HSE06 hybrid DFT run on CaBi2HfO6 in R3 finished: calculated least direct gap = 4.37 eV, calculated band gap with spin-orbit coupling = 3.69 eV, calculated least direct gap with spin-orbit coupling = 3.74 eV